DFT results

hexagonal RbAcTe2 (P63/mmc, #194) by DFT (r2SCAN) => cell parameter a 4.866 Å, lattice constant c 17.20 Å, mass per unit volume 5.344 g/cm³, mean nearest-neighbor separation 3.452 Å
CsCuS6 (P-1) by DFT (PBE) (remark: it relaxed far from the starting structure) => cell parameter a 7.625 Å, b-axis length 11.422 Å, lattice constant c 11.409 Å, lattice angle α 75.23 degrees, lattice parameter β 83.11 degrees, lattice angle γ 77.19 degrees